{"compound": "Cu1 Sc1 Se2 Sn1 Te1", "space_group": "#63", "system": "(110) surface, 11.3 Å film", "method": "SCAN+rVV10", "surface electron affinity [eV]": 4.40}
{"compound": "monoclinic silicon monoarsenide", "space_group": "#12", "system": "v(As), site 4i at 0.35 0 0.95", "method": "r2SCAN+rVV10 with HSE06 band edges", "remark": "further charges may be stable", "unpaired electrons (charge +1)": 0.00, "unpaired electrons (charge 0)": 1, "unpaired electrons (charge -1)": 0.00, "unpaired electrons (charge -2)": 1}
{"compound": "F12 Fe3 Mn1 Sn2", "space_group": "#5", "method": "MACE-MPA-0 (machine-learned potential)", "volume [Å³/atom]": 15.6}
{"compound": "Ga1 In1 Pd2", "space_group": "#123", "method": "DFT-PBEsol", "bulk modulus [GPa]": 143}